orthorhombic Si2Ge3C (Imm2) was studied in MACE-MPA-0 (machine-learned potential), where its softest optical mode frequency at q = 0 (negative if unstable) equals 100.7 cm^-1.